DFT results

vacancy-ordered double perovskite cesium tin(IV) iodide; DFT (LDA); volume of the conventional unit cell 1465 Å³; number of formula units Z 4; volume per atom 40.70 Å³